Compound & Symmetry & Case & Theory & Mn magnetic moment (topmost sites, within atomic spheres) [Bohr magnetons] \\
\hline
BiMnS2Cl & Pnma & (001) surface, ending in Bi over SCl & r2SCAN meta-GGA & 4.29 \\